Simulation summary

orthorhombic BaAg₃Al₅ (Cmcm), (021) facet by r²SCAN → specific surface energy 0.98 J/m2
tetragonal MgHg₄S₅ (I4̄m2), (118) facet by r²SCAN+rVV10 → specific surface energy 0.48 J/m2
monoclinic CoCr₂Se₄ (C2/m), (201̄) facet, Se-terminated, with Cr beneath by r²SCAN → specific surface energy 0.43 J/m2
orthorhombic Ra₅Rh₁₄B₁₀ (Fmmm), (117) facet by r²SCAN → specific surface energy 0.77 J/m2